Crystal	Symmetry	Theory	Result
PdSb4	P21/c	r2SCAN+rVV10	unit cell volume 263.1 Å³; number of atoms in the cell 10
Ti2CN	P4/mmm	PET-MAD-S 1.6 (machine-learned potential)	unit cell volume 39.53 Å³; number of formula units Z 1
Y3FeZn	C2/m	r²SCAN	unit cell volume (Z = 4) 501.0 Å³
cubic Laves phase Pd2Sr	Fd-3m	PET-OMat-S (machine-learned potential)	unit cell volume (Z = 8) 499.8 Å³; volume per atom 20.82 Å³
Zn3Mg7F20	Pmn2_1	r²SCAN	unit cell volume (60 atoms) 663.6 Å³
FeIr2Al3	P4/mmm	MACE-MPA-0 (machine-learned potential)	unit cell volume (6 atoms) 77.73 Å³
GaAs	P6222	r2SCAN+D4	unit cell volume (6 atoms) 122.5 Å³
RaSiI6	C2/c	r2SCAN+rVV10	unit cell volume 1195 Å³; number of formula units Z 4
Pr2GeBr2	P-3m1	r2SCAN+D3(BJ)	unit cell volume (5 atoms) 160.8 Å³
DyMnSb2	P4/nmm	r²SCAN	unit cell volume (Z = 2) 201.2 Å³; volume per atom 25.15 Å³
HfSnGeSiO8	Pmmm	SevenNet-l3i5 (machine-learned potential)	unit cell volume 131.0 Å³; number of formula units Z 1
PuIr3B2	P6/mmm	r²SCAN	unit cell volume 80.82 Å³; number of formula units Z 1